First-principles data

## Ba4SeO3 (No. 221)
PBEsol results
remark: doubtful: the cell and its end members may not have kept one structure
excess enthalpy over a mechanical mixture of Fm-3m BaO and Fm-3m BaSe: 291.8 meV/atom